Calculated properties

- B1 RbBr, p-type transport: r2SCAN+SOC thermoelectric power (TEP) at 900 K with doping of 1e+18 per cubic centimetre 834 μV/K, thermoelectric power (TEP) at 900 K with doping of 1e+19 per cubic centimetre 636 μV/K, thermoelectric power (TEP) at 900 K with doping of 1e+20 per cubic centimetre 438 μV/K, thermoelectric power (TEP) at 900 K with doping of 1e+21 per cubic centimetre 243 μV/K
- Cu2InGaTe2Se2 (C2), holes: HSE06+SOC thermoelectric power (TEP) at 900 K with doping of 1e+18 per cubic centimetre 577 μV/K, thermoelectric power (TEP) at 900 K with doping of 1e+19 per cubic centimetre 424 μV/K, thermoelectric power (TEP) at 900 K with doping of 1e+20 per cubic centimetre 245 μV/K, thermoelectric power (TEP) at 900 K with doping of 1e+21 per cubic centimetre 112 μV/K
- Sr2WO5 (Pnma), holes: r2SCAN+SOC thermoelectric power (TEP) at 900 K with doping of 1e+18 per cubic centimetre 849 μV/K, thermoelectric power (TEP) at 900 K with doping of 1e+19 per cubic centimetre 650 μV/K, thermoelectric power (TEP) at 900 K with doping of 1e+20 per cubic centimetre 452 μV/K, thermoelectric power (TEP) at 900 K with doping of 1e+21 per cubic centimetre 256 μV/K
- Li$_{2}$SnSe$_{3}$ (Cc), p-type transport: HSE06+SOC thermoelectric power (TEP) at 900 K with doping of 1e+18 per cubic centimetre 678 μV/K, thermoelectric power (TEP) at 900 K with doping of 1e+19 per cubic centimetre 480 μV/K, thermoelectric power (TEP) at 900 K with doping of 1e+20 per cubic centimetre 288 μV/K, thermoelectric power (TEP) at 900 K with doping of 1e+21 per cubic centimetre 122 μV/K
- KH$_{4}$F$_{5}$ (I4$_{1}$/a), conduction electrons: HSE06+SOC thermoelectric power (TEP) at 900 K with doping of 1e+18 per cubic centimetre -577 μV/K, thermoelectric power (TEP) at 900 K with doping of 1e+19 per cubic centimetre -380 μV/K, thermoelectric power (TEP) at 900 K with doping of 1e+20 per cubic centimetre -191 μV/K
- AlB2-type ZrB$_{2}$, conduction electrons: HSE06+SOC thermoelectric power (TEP) at 900 K with doping of 1e+18 per cubic centimetre -29 μV/K, thermoelectric power (TEP) at 900 K with doping of 1e+19 per cubic centimetre -29 μV/K, thermoelectric power (TEP) at 900 K with doping of 1e+20 per cubic centimetre -29 μV/K, thermoelectric power (TEP) at 900 K with doping of 1e+21 per cubic centimetre -26 μV/K
- Ba2Lu2O5 (Ima2), electrons: r2SCAN+SOC thermoelectric power (TEP) at 900 K with doping of 1e+18 per cubic centimetre -561 μV/K, thermoelectric power (TEP) at 900 K with doping of 1e+19 per cubic centimetre -364 μV/K, thermoelectric power (TEP) at 900 K with doping of 1e+20 per cubic centimetre -179 μV/K, thermoelectric power (TEP) at 900 K with doping of 1e+21 per cubic centimetre -50 μV/K
- Ba$_{5}$Sb$_{2}$O$_{2}$ (P4/mmm), p-type transport: HSE06+SOC thermoelectric power (TEP) at 900 K with doping of 1e+18 per cubic centimetre 386 μV/K, thermoelectric power (TEP) at 900 K with doping of 1e+19 per cubic centimetre 337 μV/K, thermoelectric power (TEP) at 900 K with doping of 1e+20 per cubic centimetre 172 μV/K, thermoelectric power (TEP) at 900 K with doping of 1e+21 per cubic centimetre 62 μV/K